Ta4MnSi [P4/mcc] | r2SCAN | Drude plasma frequency: 1.98 eV | vF,rms: 1.80 ×10⁵ m/s | ρ0λ product: 24.6 ×10⁻¹⁶ Ω m² | minimum plasma frequency: 1.90 eV | maximum plasma frequency: 2.13 eV | product of resistivity and electron mean free path along the most favourable axis: 24.2 ×10⁻¹⁶ Ω m²
MgAgAu2Al2 [P-3m1] | r2SCAN | cell volume per atom: 16.8 A^3/atom
Ba6PtSb2 [P-62m] | r²SCAN+rVV10 | logarithmic volume derivative of the magnetic moment: 7.45 | modulus of hydrostatic compression: 26.3 GPa
Ta2Co3NiSi4 [P-4m2] | vdW-DF-cx (remark: doubtful) | density of states within about 0.2 eV of the Fermi energy: 0.535 states/eV per atom
SrYNi2As2 [P-3m1] | r2SCAN | real permittivity ε′ at 633 nm: 3.4 | imaginary part of the dielectric constant at a wavelength of 633 nm: 11
Ba3Mg2Bi2Sb2 [C2/m] | r²SCAN+rVV10 | spectral reflectance R(λ) at 450 nm: 43 % | spectral reflectance R(λ) at 550 nm: 39 % | spectral reflectance R(λ) at 633 nm: 38 % | spectral reflectance R(λ) at 650 nm: 38 %
Na3LaAs2 [P-3m1], (0001) surface | r2SCAN (remark: may be polar) | surface energy σ: 0.58 J m⁻²
BaRh(BO3)2 [R-3] | r2SCAN | EFG tensor eigenvalue Vzz for B: 2.71 ×10²¹ V/m² | η of the EFG at B: 0.14 | B quadrupolar coupling constant CQ (absolute value): 2.66 MHz | highest-frequency B NQR line: 1.33 MHz | EFG tensor eigenvalue Vzz for O: 9.38 ×10²¹ V/m² | η of the EFG at O: 0.79